- ScTiAu4 (space group P4/mmm): r²SCAN compression modulus 148 GPa
- Ca3Cr2Si3O12 (space group Ia-3d): r²SCAN compression modulus 164 GPa; vs experiment: bulk modulus = 162 GPa (uvarovite, adiabatic)
- Sr2Pt6AlB (space group R-3m): r²SCAN compression modulus 134 GPa
- LaTi2TaO8 (space group I-4m2): GGA-PBEsol compression modulus 183 GPa
- Ir2Si3Te3 (space group R-3): r2SCAN+rVV10 compression modulus 119 GPa
- Na23Sb7S31 (space group C2): r²SCAN compression modulus 21 GPa
- B2 HfRu (space group Pm-3m): r²SCAN compression modulus 209 GPa
- Cr3Rh4Ge (space group I4/mmm): r²SCAN compression modulus 198 GPa
- Sc4Te2SeS (space group R3m), superlattice with a 1 + 1 repeat: PET-OMAD-S (machine-learned potential) compression modulus 80 GPa
- Cd2HgZnSe4 (space group P3m1): PET-MAD-S 1.6+D3(BJ) (machine-learned potential) compression modulus 52 GPa
- CaLaFeSnO6 (space group Pc): r2SCAN+U compression modulus 171 GPa
- La2Mg6Ge3 (space group P-62m): r²SCAN compression modulus 56 GPa
- W2Rh3Pt3 (space group Pm): r²SCAN compression modulus 306 GPa
- Ba2BiV3O11 (space group P21/c): r²SCAN compression modulus 63 GPa
- Ta4Ir5Al (space group Pmmm): r²SCAN compression modulus 285 GPa
- Al2Pd3Zn (space group P4/mmm): HSE compression modulus 155 GPa
- Rh8Li3ZnGe4 (space group I4/mmm): GGA-PBEsol compression modulus 162 GPa
- TaNbCo (space group Fmmm): r²SCAN compression modulus 223 GPa
- La4Ni3Ge8 (space group Pmm2): r²SCAN compression modulus 89 GPa
- CaPd5 (space group P6/mmm): r²SCAN compression modulus 129 GPa
- Y2Ir5GaB2 (space group P4/mbm): r²SCAN compression modulus 219 GPa
- SbInF6 (space group R-3): PET-OMat-S (machine-learned potential) compression modulus 15 GPa
- Ca2Ag3Au2 (space group C2/m): r²SCAN compression modulus 67 GPa
- K2PtCl4 (space group P4/mmm): PET-OMAD-S (machine-learned potential) compression modulus 14 GPa
- LiCaYF6 (space group P3): HISS compression modulus 85 GPa
- VO2F (space group Cc): r²SCAN compression modulus 29 GPa
- Ba2Ni2Sn (space group C2/c): SevenNet-0 (machine-learned potential) compression modulus 41 GPa
- Sr11(CN2)2N6 (space group P42/mnm): r²SCAN compression modulus 60 GPa
- Sr3Pt2O6 (space group C2/c): r²SCAN compression modulus 109 GPa
- 21R hexagonal perovskite Ba7Ca2Mn5O20: r2SCAN+U compression modulus 102 GPa
- Sr3Ni2O6 (space group R-3c): r2SCAN+U compression modulus 128 GPa
- LaAg4In2 (space group I4/mmm): r²SCAN compression modulus 80 GPa